Simulation summary

Compound & Space group & Method & Result \\
\hline
Al₂Se₃ & P6₁ & DFT (PBE) & volume of the conventional unit cell (Z = 6) 767.1 Å³ \\
NbTaN₂ & Pmm2 & r²SCAN+SOC & unit cell volume 43.26 Å³; number of atoms in the cell 4; volume per atom 10.81 Å³ \\